CsAg3Co4F12 (Amm2) was studied in PBE+U, where its net moment per formula unit equals 0.00 μB.
Within r²SCAN, B6 Hf2 Li1 Mg1 (R3m) is found to have a total spin moment per formula unit of 0.00 μB.
Within r²SCAN, Lu1 O6 Sb3 (Pc) is found to have a magnetic moment per formula unit of 0.00 μB.
Within vdW-DF-C09, HfVTi2O8 (Cmmm) (remark: another spin order may be lower) is found to have a magnetic moment of 1.00 μB/formula unit.
Within r²SCAN, Pt1 Si1 Zr1 (P-62m) is found to have a magnetic moment of 0.00 μB/formula unit.
Re4 Y1 Zr1 (P-3m1) was studied in GGA-PBE, where its total spin moment equals 0.00 μB/formula unit.
Cu3 Mg2 Y3 (Cmcm) was studied in r²SCAN (remark: the magnetic order is undecided), where its magnetic moment per formula unit equals 0.45 μB.
Cu1 O6 Sb1 Ti2 (P31m) was studied in r2SCAN+rVV10, where its magnetic moment per formula unit equals 0.00 μB.
Within r²SCAN, Ag1 Cs2 Zn2 (R-3m) is found to have a magnetic moment of 0.00 μB per formula unit.
Ag6NiF8 (R-3) was studied in r2SCAN+U, where its magnetic moment equals 2.00 μB/formula unit.
Ti2Ta2AlC3 MAX phase was studied in r²SCAN, where its magnetic moment equals 0.00 μB per formula unit.
Within r²SCAN, Cr1 I3 Rb1 (Pnma) is found to have a net moment per formula unit of 4.0 μB.
Within HSE06, N1 Ni8 (Fm-3m) is found to have a total magnetic moment of 5.26 μB/formula unit.
Within r²SCAN, Sr7CaMn4Ge8O4S24 (Cm) is found to have a total magnetic moment of 0.00 μB per formula unit.
Within SCAN, AlB2-type chromium diboride (P6/mmm) (remark: other calculations of this phase find no net moment) is found to have a M_tot per f.u. of 1.87 μ_B.
Within r²SCAN, Hf3 Mg1 Mo1 (P213) is found to have a total magnetic moment of 0.00 μB/formula unit.